We ran r2SCAN with HSE06 band edges on substitutional Mg on the La site (Mg_La) in LaZn3As3 [Pnma] (in the growth limit that most favours this defect) and found that its formation energy with Fermi level at valence band top (charge 0) is 0.82 eV and its formation energy with Fermi level at valence band top (charge -1) is 0.83 eV.
We ran r2SCAN+U and HSE06 on Ca2GaMoO6 [P21/c] and found that its electronic permittivity is 4.60, its ionic permittivity is 23.3, its refractive index is 2.15, its birefringence is 0.036, its reflectance below the gap is 0.133 and its electronic polarisability is 14.8 Å³ per formula unit.
When a-Ta20.2Al8.8Ba3.6O67.4 is calculated with r2SCAN+rVV10 (remark: a learned potential made the glass), the Cahill-Pohl minimum thermal conductivity at 300 K is 0.77 W/(m K), the Cahill-Pohl minimum thermal conductivity at high temperature is 0.84 W/(m K), the longitudinal speed of sound is 4.22 km/s and the transverse speed of sound is 2.25 km/s.
When La5Pt2O12 [C2/m] is calculated with r2SCAN meta-GGA, the elastic constant (C46) is 2.9 GPa.
When Cs2HgB9Se9 [P-1] is calculated with r2SCAN shifted to the HSE06 gap, the refractive index at long wavelengths is 2.10, the electronic permittivity is 4.39, the refractive index at 589 nm is 2.20, the birefringence at long wavelengths is 0.176, the birefringence at 589 nm is 0.224 and the Abbe number is 12.
When CaFe4Sb12 [Im-3] is calculated with r2SCAN+D4, the spin moment of Fe is 1.37 μB.
We ran r2SCAN meta-GGA on W7Cr [R-3m] and found that its interband ε2 (3 eV) is 21 and its interband ε2 (5 eV) is 21.
We ran r2SCAN+rVV10 on Ba2HI2F [P-4m2] (evaluated at temperature T = 600 K) and found that its frequency below which heat is carried in 100 nm grains (50%) is 50 cm-1 and its frequency below which heat is carried in 100 nm grains (90%) is 86 cm-1.